Computed values

With DFT (PBEsol), we obtain for cubic Rb<sub>3</sub>TaTe<sub>4</sub> [I-43m, cubic] a unit cell volume of 661.7 Å³ and a number of atoms in the cell of 16.

With r2SCAN meta-GGA, we obtain for tetragonal Sc<sub>4</sub>Ir<sub>3</sub>Ga [P4/mmm, tetragonal] a volume of the unit cell (Z = 1) of 136.3 Å³.

Calculations on cubic MgTiPd<sub>2</sub> [Fm-3m, cubic] with BEEF-vdW yield a volume of the unit cell (16 atoms) of 260.4 Å³.

Calculations on monoclinic GeSi<sub>2</sub>O<sub>6</sub> [C2, monoclinic] with r2SCAN meta-GGA yield a conventional cell volume (Z = 2) of 232.2 Å³.

Calculations on BaLaSb [I4/mmm] with HSE06 hybrid DFT yield a cell volume V (12 atoms) of 463.1 Å³ and a volume per atom of 38.59 Å³.

Calculations on orthorhombic SbOF [Pmn2<sub>1</sub>, orthorhombic] with DFT (PBE) yield a unit-cell volume of 101.8 Å³ and a number of atoms in the cell of 6.

With r2SCAN+rVV10, we obtain for orthorhombic Ca<sub>3</sub>Ru [Cmcm, orthorhombic] a conventional cell volume of 466.1 Å³, a number of atoms in the cell of 16 and a volume per atom of 29.13 Å³.

Calculations on rhombohedral Mg<sub>2</sub>SeTe [R3m, rhombohedral] with rMS-RPBEl yield a volume of the conventional unit cell (hexagonal axes) of 371.7 Å³ and a number of formula units Z of 3.

With DFT-LDA, we obtain for HfPbGe2O8 [Cmmm] a unit cell volume (24 atoms) of 265.0 Å³.

Calculations on triclinic C<sub>22</sub>H<sub>25</sub>Br<sub>2</sub>NO<sub>2</sub>S<sub>2</sub>Si [P-1, triclinic] with rVV10 yield a unit-cell volume of 1181 Å³, a number of formula units Z of 2 and a volume per atom of 10.74 Å³.

With r2SCAN+rVV10, we obtain for orthorhombic TaF<sub>5</sub> [Pnma, orthorhombic] a unit-cell volume (24 atoms) of 361.4 Å³.

Calculations on triclinic VPO<sub>2</sub>F<sub>6</sub> [P1, triclinic] with r2SCAN+rVV10 yield a cell volume V (10 atoms) of 121.7 Å³.

With r2SCAN+SOC, we obtain for trigonal Sc<sub>3</sub>LaAl<sub>8</sub> [P3m1, trigonal] a volume of the unit cell (12 atoms) of 230.3 Å³.

With PET-OMAD-S (machine-learned potential), we obtain for rhombohedral Ca<sub>2</sub>SeTe [R-3m, rhombohedral] a volume of the unit cell (hexagonal axes) of 337.2 Å³ and a number of atoms in the cell of 12.

Calculations on cubic Ni<sub>3</sub>Ga [Fm-3m, cubic] with r2SCAN meta-GGA yield a unit-cell volume of 177.1 Å³ and a number of formula units Z of 4.

With DFT (PBEsol), we obtain for cubic VSc [Pm-3m, cubic] (remark: not the ground state) a cell volume of 37.42 Å³ and a number of atoms in the cell of 2.